First-principles data

LiVHP3O10 (#29) / PBEsol+U+V (each end's U and V by linear response) / average potential vs. Li metal for complete Li removal, calculated with PBEsol+U+V: 3.97 V